Computed values

compound	space group	method	result
BiPb3Pt	P4_2/mnm, tetragonal	r²SCAN+rVV10	conventional cell volume 540.8 Å³; number of atoms in the cell 20
CuPt-ordered As2GaIn	-	WC	unit cell volume (hexagonal axes, 12 atoms) 312.5 Å³; volume per atom 26.04 Å³
Cu16O24SnSr7	Pmm2, orthorhombic	r²SCAN+U	cell volume 641.3 Å³; number of atoms in the cell 48
HoSc3Se	Pbcm, orthorhombic	r²SCAN	cell volume (Z = 8) 992.0 Å³
B5N8Sc3	P3m1, trigonal	PBE+D3(BJ)	conventional cell volume 158.6 Å³; number of atoms in the cell 16
AlInSe2	I4/mcm, tetragonal	r²SCAN	volume of the unit cell 416.5 Å³; number of formula units Z 4; volume per atom 26.03 Å³
GaInN3Sc	C2/c, monoclinic	r²SCAN	conventional cell volume 269.2 Å³; number of atoms in the cell 24
Cd3HgS3Se	R3m, rhombohedral	B3LYP	unit cell volume (hexagonal axes) 665.5 Å³; number of formula units Z 3; volume per atom 27.73 Å³